Computed values

r2SCAN gives GaAlAsBi (P3m1) an elastic constant C44 of 25.87 GPa, a Poisson's ratio (Hill average) of 0.256, a longitudinal speed of sound in a polycrystal of 4.135 km/s, a transverse speed of sound in a polycrystal of 2.366 km/s and an elastic Debye temperature of 260.6 K.
r²SCAN+U predicts that Cs1 Np1 O6 U1 (Imma, #74) has a net moment of 0.00 μB per atom.
r²SCAN+rVV10 with HSE06 band edges predicts that cubic SrTiO3(110) with a cubic GaP(110) overlayer, fit 3 has a valence offset (film less substrate) of 1.67 eV and a conduction offset (film less substrate) of 0.551 eV.
r²SCAN+rVV10 predicts that C13H12O5 (P2_1, #4) has a mean Bader charge (C) of 0.38 e, a mean Bader charge (H) of 0.08 e and a mean Bader charge (O) of -1.19 e.
r2SCAN predicts that In3 S2 Sb1 (Fmmm, #69) has a lattice constant a of 5.888 Å, a lattice constant b of 5.890 Å, a lattice constant c of 17.00 Å, a density of 5.973 g/cm³, a mean distance to the nearest neighbour of 2.721 Å and a mean distance from S to its 6 nearest neighbours of 2.889 Å.
r²SCAN with hybrid band edges predicts that a-Zr0.9Al0.1O1.95 on a GaN substrate (remark: a learned potential made the glass) has a hole barrier of 1.034 eV.
r²SCAN+rVV10 gives Br5 La4 Re1 (C2/m, #12) a colour CIELAB (L*) of 60, a colour CIELAB (a*) of 1, a colour CIELAB (b*) of -6 and a colour CIELAB (C*) of 6.
r²SCAN+U gives F4 Li2 O1 V1 (Cc, #9) an electrons per atom (filled shells, V 3d) of 2.8, a band centre from the valence band top (filled shells, V 3d) of -3.54 eV, an electrons per atom (filled shells, O 2p) of 4.8, a band centre from the valence band top (filled shells, O 2p) of -3.50 eV, an electrons per atom (filled shells, F 2p) of 5.7 and a band centre from the valence band top (filled shells, F 2p) of -4.22 eV.
r2SCAN predicts that Ge1 Ni9 V2 (P4/mmm, #123) has a states at the Fermi level of 0.79 per eV per atom.
r2SCAN predicts that Nb4CuSi (P4/mcc) has a net moment of 0.00 μB per atom.
HSE06 gives Gd1 Se3 Tl1 Zn1 (Cmcm, #63) a calculated band gap of 2.69 eV.
r2SCAN gives Cu2 Ge4 O13 Sc2 (P2_1/m, #11) (remark: without LO-TO splitting) a top optical phonon of 1000 cm⁻¹.